First-principles data

Cs2YInBr6 (#14) | r²SCAN+rVV10 | energy of formation: -1.86 eV/atom
CsAl(CO3)2 (#167) | r2SCAN | energy of formation: -2.08 eV/atom
PbPoS3 (#62) | r²SCAN+rVV10 | energy of formation: -0.32 eV/atom
W2MoSi6 (#21) | PET-OMat-S (machine-learned potential) | energy of formation: -0.33 eV/atom
zinc-blende CdSe (#216) | PBE (remark: doubtful: it includes the strain energy of another functional's geometry) | energy of formation: -0.62 eV/atom; vs measured: CdSe (P63mc): formation enthalpy -144.8 kJ/mol
BeCN2 (#8) | r²SCAN+rVV10 | energy of formation: -0.53 eV/atom
SnNbS2 (#187) | r2SCAN | energy of formation: -0.91 eV/atom
LiPb2Sn (Fm-3m) | PET-OMat-S (machine-learned potential) | energy of formation: -0.11 eV/atom
B2SeS2 (#1) | r²SCAN+rVV10 | energy of formation: -0.35 eV/atom
RhBe2 (#63) | PBEsol | energy of formation: -0.57 eV/atom
Ba2SmCu3O6 (#123) | r2SCAN | energy of formation: -2.12 eV/atom
Ac2ScAlO6 (#225) | r²SCAN+rVV10 | energy of formation: -3.78 eV/atom